First-principles data

BaCoOS(010) surface (Cmcm) (top layer S, then Ba, from the bulk band edges) was studied in r²SCAN, where its conduction band minimum below the vacuum level equals 3.41 eV.

Ge3Sn6C (R3m) was studied in r²SCAN, where its volumetric mass density equals 5.692 g/cm^3, its mean nearest-neighbor separation equals 2.505 Å, its length of lattice vector a equals 4.247 Å, its c lattice constant equals 52.78 Å and its average distance from the Sn site to the atoms in its nearest-neighbour shell equals 2.649 Å.

Within r2SCAN with HSE06 band edges, Sn replacing Bi (Sn_{Bi}) in gamma-BiB3O6 (growth conditions most conducive to defect formation) is found to have a charge-state 0 formation energy (E_F at the VB maximum) of 1.39 eV and a charge-state -1 formation energy (E_F at the VB maximum) of 3.55 eV.

Within r²SCAN, Rb2AgPbF6 (I4/m) is found to have a density of states at the Fermi level with spin-orbit coupling of 0.16 per eV per atom.